Calculated properties

formula, symmetry, functional, result
CsInSb, "C2/m, No. 12", r2SCAN+rVV10, electron mass (along b) 0.14 m_e; electron mass (at 6° from the normal to the bc plane) 0.20 m_e; electron mass (at 6° from c) 0.42 m_e
Na₃LiCe₂O₆, "C2/m, No. 12", r2SCAN meta-GGA, electron mass (along a) 15 m_e; electron mass (along b) 15 m_e
Cs5PaS5, C2, r2SCAN+rVV10, electron mass (along b) 28 m_e
Fr₂NaAs, "P6₃/mmc, No. 194", r2SCAN+rVV10, electron mass (in the ab plane) 0.096 m_e; electron mass (along c) 0.17 m_e
C15H9BrCrO3, P-1, r2SCAN+rVV10, electron mass (along b) 2.2 m_e; electron mass (at 8° from the normal to the bc plane) 4.4 m_e; electron mass (normal to the ab plane) 47 m_e
Rb₂NbSBr₅, "I4mm, No. 107", r2SCAN+rVV10, electron mass (in the ab plane) 0.99 m_e
Ag2MgP2S6, C2/c, r2SCAN meta-GGA, electron mass (along b) 0.24 m_e; electron mass (along a) 0.25 m_e; electron mass (normal to the ab plane) 11 m_e
Ba₃Sc₂PuO₉, "P3̄m1, No. 164", r2SCAN meta-GGA, electron mass (in the ab plane) 14 m_e; electron mass (along c) 33 m_e
RbSn, "I4₁/acd, No. 142", r2SCAN meta-GGA, electron mass (in the ab plane) 0.45 m_e; electron mass (along c) 0.76 m_e
C₅H₄CdN₂O₅, "P2₁/c, No. 14", r2SCAN+rVV10, electron mass (at 9° from c) 1.9 m_e; electron mass (along b) 4.8 m_e; electron mass (at 9° from the normal to the bc plane) 20 m_e
C₃H₉N₉O, "P2₁, No. 4", r2SCAN+rVV10, electron mass (at 2° from a) 2.5 m_e; electron mass (along b) 9.7 m_e; electron mass (at 2° from the normal to the ab plane) 17 m_e
C₅H₆Cl₂HgI₂N₂, "P1̄, No. 2", r2SCAN+rVV10, electron mass (at 3° from [01−1]) 0.76 m_e; electron mass (at 11° from [111]) 3.0 m_e; electron mass (at 17° from the normal to the bc plane) 7.0 m_e
Sr₄Ta₂O₉, "P3̄c1, No. 165", r2SCAN meta-GGA, electron mass (in the ab plane) 0.69 m_e; electron mass (along c) 0.61 m_e
HgTcF₆, "C2/m, No. 12", r2SCAN+rVV10, electron mass (along [10−1]) 0.54 m_e; electron mass (at 6° from [101]) 0.93 m_e; electron mass (along b) 1.3 m_e
Tl₂RuOF₅, "I4mm, No. 107", r2SCAN meta-GGA, electron mass (along c) 49 m_e
CuSe₂O₅, "Pbcn, No. 60", r2SCAN meta-GGA, electron mass (along b) 12 m_e; electron mass (along a) 14 m_e; electron mass (along c) 19 m_e
AgAuI₂Cl₂, "C2/c, No. 15", r2SCAN+rVV10, electron mass (at 9° from the normal to the bc plane) 0.73 m_e; electron mass (at 9° from c) 1.1 m_e; electron mass (along b) 3.7 m_e
Rb₂PtTeSe, "Imm2, No. 44", r2SCAN+rVV10, electron mass (along a) 0.32 m_e; electron mass (along c) 0.50 m_e; electron mass (along b) 6.6 m_e
Li₃LaSm₂Se₆, "C2/m, No. 12", r2SCAN meta-GGA, electron mass (along b) 0.46 m_e; electron mass (at 9° from a) 0.47 m_e; electron mass (at 9° from the normal to the ab plane) 0.52 m_e
C8H8ClCuN2, P-1, r2SCAN+rVV10, electron mass (at 10° from the normal to the ab plane) 6.2 m_e; electron mass (at 7° from [110]) 19 m_e; electron mass (at 10° from [1−10]) 21 m_e
CsAuPSe₂S, "C2/m, No. 12", r2SCAN+rVV10, electron mass (along b) 0.21 m_e; electron mass (at 3° from c) 0.55 m_e; electron mass (at 3° from the normal to the bc plane) 2.6 m_e
InSnS₂, "P1̄, No. 2", r2SCAN+rVV10, electron mass (at 18° from [111]) 0.33 m_e; electron mass (at 23° from the normal to the ac plane) 2.1 m_e; electron mass (at 21° from [10−1]) 2.4 m_e
Pb₂MnUO₆, "C2/m, No. 12", r2SCAN+U, electron mass (at 6° from [10−1]) 7.6 m_e; electron mass (along b) 14 m_e; electron mass (at 26° from the normal to the ab plane) 24 m_e
α-PbGe₄O₉, -, r2SCAN meta-GGA, electron mass (in the ab plane) 0.82 m_e; electron mass (along c) 0.88 m_e